formula & symmetry & theory & energy of formation [eV per atom] & observed \\
\hline
Mn$_{3}$Si & Pm$\bar{3}$m & r²SCAN & -0.2 & Mn3Si (Fm-3m): formation enthalpy -114 kJ/mol (298 K) \\